1. YFeScCrN4 in #74: r2SCAN meta-GGA (remark: the magnetic order is undecided) total magnetic moment per atom 0.25 Bohr magnetons per atom
2. AlB2-type ZrB2 in #191: r2SCAN meta-GGA total magnetic moment per atom 0.00 Bohr magnetons per atom
3. Tl2LaCl5 (thallium lanthanum chloride) in #62: HSE06 hybrid DFT total magnetic moment per atom 0.00 Bohr magnetons per atom
4. holmium gallium garnet (Ho3Ga5O12): r2SCAN meta-GGA (remark: 4f moments left out) total magnetic moment per atom 0.00 Bohr magnetons per atom
5. Mn2Si in F-43m: r2SCAN meta-GGA total magnetic moment per atom 0.06 Bohr magnetons per atom
6. Ba6PdN in C2/m: r²SCAN+rVV10 total magnetic moment per atom 0.07 Bohr magnetons per atom
7. δ-TiN: vdW-DF3-opt2 total magnetic moment per atom 0.00 Bohr magnetons per atom
8. CaTiAsTe in R3m: r2SCAN meta-GGA (remark: the magnetic order is undecided) total magnetic moment per atom 0.00 Bohr magnetons per atom
9. TaNb2TiCo8 in P3m1: AM05 total magnetic moment per atom 0.40 Bohr magnetons per atom
10. Co2O3F in #63: r²SCAN+U total magnetic moment per atom 0.00 Bohr magnetons per atom
11. intermetallic V4CrGa4 in #139: r2SCAN meta-GGA total magnetic moment per atom 0.00 Bohr magnetons per atom
12. GdFe2Si2 (gadolinium iron silicide) in #139: r2SCAN meta-GGA total magnetic moment per atom 2.42 Bohr magnetons per atom
13. Na2Cu2TeO6 in #12: r²SCAN+U total magnetic moment per atom 0.00 Bohr magnetons per atom
14. TiMo(PO4)3 in R3c: r²SCAN+U total magnetic moment per atom 0.00 Bohr magnetons per atom
15. MgMn3Ge2 (magnesium manganese germanide) in #99: r2SCAN meta-GGA (remark: the magnetic order is undecided) total magnetic moment per atom 0.81 Bohr magnetons per atom
16. GaGe2P in Pmm2: HSE06 hybrid DFT total magnetic moment per atom 0.00 Bohr magnetons per atom
17. alpha-Hf2O(PO4)2: r²SCAN+rVV10 total magnetic moment per atom 0.00 Bohr magnetons per atom
18. La3ZnN (lanthanum zinc nitride) in #62: r²SCAN+rVV10 total magnetic moment per atom 0.00 Bohr magnetons per atom
19. Ti2CoAl3 in P63/mmc: r2SCAN meta-GGA total magnetic moment per atom 0.46 Bohr magnetons per atom
20. Eu3AlVS7 (europium aluminum vanadium sulfide) in #173: r2SCAN meta-GGA total magnetic moment per atom 1.75 Bohr magnetons per atom
21. YGeI in #164: r2SCAN meta-GGA total magnetic moment per atom 0.00 Bohr magnetons per atom
22. Cs2CeNp3O12 (cesium cerium neptunium oxide) in #166: r²SCAN+U total magnetic moment per atom 0.06 Bohr magnetons per atom
23. alpha-La2S3: r²SCAN+rVV10 total magnetic moment per atom 0.00 Bohr magnetons per atom
24. intermetallic Mn2IrNi3Ga2 in #115: r2SCAN meta-GGA total magnetic moment per atom 1.15 Bohr magnetons per atom